Computed values

M'-yttrium tantalate, 600 K / r2SCAN meta-GGA / lattice thermal conductivity 3.5 W/(m K) / isotopically pure lattice thermal conductivity 3.5 W/(m K) / lattice thermal conductivity in 100 nm grains 2.9 W/(m K) / lattice thermal diffusivity 1.1 mm²/s / isochoric heat capacity 3.11 MJ/(m³ K) / heat capacity weighted anharmonic linewidth percent of frequency 4.1